crystal & symmetry & method & result \\
\hline
Pb$_5$HgSe$_3$Te$_3$ & #156 & r2SCAN & unit-cell volume 371.8 Å³; number of formula units Z 1; volume per atom 30.98 Å³ \\
SrGe2P2 & P42mc & r2SCAN+rVV10 & unit-cell volume (20 atoms) 465.8 Å³ \\
yttrium iridium hydride (YIrH$_6$) & #154 & r2SCAN & unit-cell volume 202.6 Å³; number of atoms in the cell 24 \\
GaBSb$_2$ & #115 & PBEsol & unit-cell volume (Z = 1) 91.40 Å³ \\